Computed values

## Cd2GeP4 [Pnma, No. 62]
r2SCAN meta-GGA results
m*_DOS (electrons): 0.80 mₑ
effective density of states for electrons at T = 300 K: 1.8e+19 cm^-3
energy separation to the next conduction band: 0.00 eV
effective mass of a hole (m*h): 0.66 mₑ
density of states effective mass of holes: 0.84 mₑ
effective valence band density of states (300 K): 1.9e+19 cm^-3

## Ba2CrTaSe6 (barium chromium tantalum selenide) [C2/m, No. 12]
r²SCAN+rVV10 results
m*_DOS (electrons): 1.4 mₑ
effective density of states for electrons at T = 300 K: 4.3e+19 cm^-3
energy separation to the next conduction band of the same spin: 0.05 eV
effective mass of a hole (m*h): 0.60 mₑ
density of states effective mass of holes: 1.1 mₑ
effective valence band density of states (300 K): 3.1e+19 cm^-3

## monoclinic FeAsO4 [P21/c, No. 14]
r²SCAN+U results
m*_DOS (electrons): 27 mₑ
effective density of states for electrons at T = 300 K: 3.5e+21 cm^-3
energy separation to the next conduction band of the same spin: 0.00 eV
effective mass of a hole (m*h): 4.4 mₑ
density of states effective mass of holes: 5.2 mₑ
effective valence band density of states (300 K): 3e+20 cm^-3

## Bi2ZnPtO6 [P21/c]
r2SCAN meta-GGA results
m*_DOS (electrons): 1.6 mₑ
effective density of states for electrons at T = 300 K: 5.1e+19 cm^-3
energy separation to the next conduction band: 0.00 eV
effective mass of a hole (m*h): 2.3 mₑ
density of states effective mass of holes: 5.6 mₑ
effective valence band density of states (300 K): 3.3e+20 cm^-3

## TiC5H5Cl3 [P21/m, No. 11]
r²SCAN+rVV10 results
m*_DOS (electrons): 15 mₑ
effective density of states for electrons at T = 300 K: 1.4e+21 cm^-3
energy separation to the next conduction band: 0.00 eV
effective mass of a hole (m*h): 4.6 mₑ
density of states effective mass of holes: 8.3 mₑ
effective valence band density of states (300 K): 6e+20 cm^-3

## yavapaiite-type BaGeP2O8
r2SCAN meta-GGA results
m*_DOS (electrons): 0.65 mₑ
effective density of states for electrons at T = 300 K: 1.3e+19 cm^-3
energy separation to the next conduction band: 1.47 eV
effective mass of a hole (m*h): 2.4 mₑ
density of states effective mass of holes: 5.1 mₑ
effective valence band density of states (300 K): 2.9e+20 cm^-3

## Na2LiBe2H7 [P-421m]
r2SCAN meta-GGA results
m*_DOS (electrons): 2.3 mₑ
effective density of states for electrons at T = 300 K: 8.9e+19 cm^-3
energy separation to the next conduction band: 0.00 eV
effective mass of a hole (m*h): 2.2 mₑ
density of states effective mass of holes: 6.4 mₑ
effective valence band density of states (300 K): 4.1e+20 cm^-3

## Cs4CdF6 (cesium cadmium fluoride) [R-3c, No. 167]
r2SCAN meta-GGA results
m*_DOS (electrons): 0.48 mₑ
effective density of states for electrons at T = 300 K: 8.2e+18 cm^-3
energy separation to the next conduction band: 1.04 eV
density of states effective mass of holes: 40 mₑ
effective valence band density of states (300 K): 6.3e+21 cm^-3
splitting of the top two valence bands: 0.00 eV